Simulation summary

Rb<sub>2</sub>Al<sub>2</sub>O(PO<sub>4</sub>)<sub>2</sub> in P-1 by r2SCAN => bulk modulus 30 GPa
Ca5InSn4 in P4/mmm by r2SCAN => bulk modulus 42 GPa
Ca<sub>4</sub>RhGa in C2/c by r2SCAN => bulk modulus 30 GPa
CsKAuP in P21/m by PBEsol => bulk modulus 22 GPa